First-principles data

| formula | symmetry | theory | result |
|---|---|---|---|
| intermetallic Pd7Sn3 | #12 | r2SCAN meta-GGA | nearest neighbours (Pd–Sn) 2.67 Å |
| C8H8ClNO2 | #4 | r2SCAN+rVV10 | nearest neighbours (H–N) 1.01 Å; nearest neighbours (C–H) 1.08 Å; nearest neighbours (C–O) 1.23 Å; nearest neighbours (C–N) 1.36 Å; nearest neighbours (C–C) 1.37 Å; nearest neighbours (C–Cl) 1.74 Å |
| O14 S1 Te4 Yb2 | #2 | r2SCAN meta-GGA | nearest neighbours (S–O) 1.47 Å; nearest neighbours (Te–O) 1.84 Å; nearest neighbours (Yb–O) 2.12 Å |
| HfNb2Sn | P4/mmm | r2SCAN meta-GGA | nearest neighbours (Hf–Sn) 2.90 Å; nearest neighbours (Nb–Nb) 2.90 Å |
| barium platinum aluminum germanide Ba2Pt6AlGe | #12 | r2SCAN meta-GGA | nearest neighbours (Pt–Ge) 2.50 Å; nearest neighbours (Pt–Al) 2.54 Å; nearest neighbours (Ba–Pt) 3.20 Å |
| strontium nickel phosphide SrNiP | #198 | r2SCAN meta-GGA | nearest neighbours (Ni–P) 2.22 Å; nearest neighbours (Sr–P) 3.01 Å |
| zinc chromium protactinium oxide ZnCrPa2O8 | #12 | r2SCAN meta-GGA | nearest neighbours (Cr–O) 1.83 Å; nearest neighbours (Zn–O) 1.87 Å; nearest neighbours (Pa–O) 2.11 Å |
| cesium dysprosium scandium telluride Cs3Dy2ScTe6 | #12 | r2SCAN+rVV10 | nearest neighbours (Sc–Te) 2.98 Å; nearest neighbours (Dy–Te) 3.08 Å; nearest neighbours (Cs–Te) 3.74 Å |
| RbTlAu2Se2 | Amm2 | r2SCAN+rVV10 | nearest neighbours (Au–Se) 2.44 Å; nearest neighbours (Tl–Au) 3.13 Å; nearest neighbours (Rb–Se) 3.34 Å |
| ordered Ba2Sb0.5P0.5 | #15 | r2SCAN+rVV10 | nearest neighbours (Ba–P) 3.27 Å; nearest neighbours (Ba–Sb) 3.56 Å |
| intermetallic Ti4RhIr2 | #166 | r2SCAN meta-GGA | nearest neighbours (Ti–Ir) 2.57 Å; nearest neighbours (Ti–Rh) 2.69 Å |
| intermetallic YNbPt6 | #123 | r2SCAN meta-GGA | nearest neighbours (Nb–Pt) 2.77 Å; nearest neighbours (Pt–Pt) 2.77 Å; nearest neighbours (Y–Pt) 2.85 Å |
| intermetallic Pd2CuZn6 | #191 | r2SCAN meta-GGA | nearest neighbours (Zn–Zn) 2.42 Å; nearest neighbours (Cu–Cu) 2.69 Å; nearest neighbours (Pd–Pd) 2.69 Å |
| LiVHP2O7 | P-1 | r2SCAN+U | nearest neighbours (H–O) 1.03 Å; nearest neighbours (P–O) 1.49 Å; nearest neighbours (Li–O) 1.97 Å; nearest neighbours (V–O) 2.10 Å |
| MnNi3Ga2 | P4/mmm | r2SCAN meta-GGA | nearest neighbours (Ni–Ga) 2.47 Å; nearest neighbours (Mn–Ni) 2.53 Å |
| potassium indium neptunium sulfide K4InNp3S8 | #166 | r2SCAN+rVV10 | nearest neighbours (In–S) 2.73 Å; nearest neighbours (Np–S) 2.80 Å; nearest neighbours (K–S) 3.17 Å |
| intermetallic Ca2RuPtSn4 | #38 | r2SCAN meta-GGA | nearest neighbours (Ru–Sn) 2.73 Å; nearest neighbours (Pt–Sn) 2.77 Å; nearest neighbours (Ca–Ru) 3.02 Å; nearest neighbours (Ca–Pt) 3.05 Å |
| Ba8Rh2Au | C2/m | r2SCAN+rVV10 | nearest neighbours (Ba–Rh) 2.80 Å; nearest neighbours (Ba–Au) 3.16 Å |
| intermetallic YAu2Sn | #225 | r2SCAN meta-GGA | nearest neighbours (Au–Sn) 3.03 Å; nearest neighbours (Y–Au) 3.03 Å |
| intermetallic La2ZnGa10 | #139 | r2SCAN meta-GGA | nearest neighbours (Ga–Ga) 2.45 Å; nearest neighbours (Zn–Ga) 2.61 Å; nearest neighbours (La–Ga) 3.30 Å |
| potassium cobalt bromide K2CoBr5 | #107 | r2SCAN+U+rVV10 | nearest neighbours (Co–Br) 2.44 Å; nearest neighbours (K–Br) 3.46 Å |
| intermetallic Ca3Zn2In9 | #71 | r2SCAN meta-GGA | nearest neighbours (Zn–In) 2.86 Å; nearest neighbours (In–In) 2.88 Å; nearest neighbours (Ca–Zn) 3.27 Å; nearest neighbours (Ca–In) 3.36 Å |
| lithium lead iridium oxide LiPb2IrO6 | #146 | r2SCAN meta-GGA | nearest neighbours (Ir–O) 1.94 Å; nearest neighbours (Li–O) 2.05 Å; nearest neighbours (Pb–O) 2.31 Å |
| rubidium potassium plutonium bromide RbKPuBr6 | #9 | r2SCAN+U | nearest neighbours (Pu–Br) 2.76 Å; nearest neighbours (K–Br) 3.39 Å; nearest neighbours (Rb–Br) 3.46 Å |
| Au4ZnAl | C2/c | r2SCAN meta-GGA | nearest neighbours (Au–Al) 2.57 Å; nearest neighbours (Au–Zn) 2.63 Å |
| cesium rubidium neptunium telluride CsRb3Np2Te6 | #12 | r2SCAN+rVV10 | nearest neighbours (Np–Te) 2.94 Å; nearest neighbours (Rb–Te) 3.45 Å; nearest neighbours (Cs–Te) 3.63 Å |
| yttrium magnesium palladium germanide Y2MgPd3Ge4 | #115 | r2SCAN meta-GGA | nearest neighbours (Pd–Ge) 2.44 Å; nearest neighbours (Mg–Ge) 2.64 Å; nearest neighbours (Y–Ge) 3.09 Å |
| ScTi2Ta | P4/mmm | r2SCAN meta-GGA | nearest neighbours (Ti–Ta) 2.80 Å; nearest neighbours (Sc–Ti) 3.08 Å |
| sodium vanadium fluoride Na2VF5 | #15 | r2SCAN+U | nearest neighbours (V–F) 1.91 Å; nearest neighbours (Na–F) 2.20 Å |
| manganese iron oxide Mn4FeO8 | #12 | r2SCAN+U | nearest neighbours (Mn–O) 1.91 Å; nearest neighbours (Fe–O) 2.00 Å |
| rubidium actinium neptunium telluride Rb3AcNp2Te6 | #12 | r2SCAN+rVV10 | nearest neighbours (Np–Te) 3.19 Å; nearest neighbours (Ac–Te) 3.32 Å; nearest neighbours (Rb–Te) 3.59 Å |
| lanthanum yttrium zinc germanide LaYZn2Ge2 | #194 | r2SCAN meta-GGA | nearest neighbours (Zn–Ge) 2.52 Å; nearest neighbours (Y–Zn) 2.92 Å; nearest neighbours (La–Ge) 3.16 Å |